When the 2D heterostructure MoTeSe/MoSeTe is calculated with r2SCAN+rVV10, the interlayer binding energy is 17.64 meV/Å², the interface spacing is 3.70 Å and the interface dipole potential step is 0.136 eV.

We ran DFT (r2SCAN) on Mg4Sn5 (I4/mmm) and found that its main component V_zz of the EFG tensor at Mg is 0.14 ×10²¹ V/m², its Mg-site field-gradient asymmetry parameter is 0.17, its unsigned quadrupole coupling constant (QCC) of Mg is 0.668 MHz and its highest pure quadrupole resonance frequency of magnesium is 0.199 MHz.

We ran DFT (r2SCAN) on CuAlGeSiAs4 (I-4) and found that its formation energy is -0.22 eV atom⁻¹.

We ran DFT (r2SCAN) on intermetallic Mg₂ZnGa (P4/mmm) and found that its Im ε_inter at ħω = 3 eV is 15 and its Im ε_inter at ħω = 5 eV is 1.5.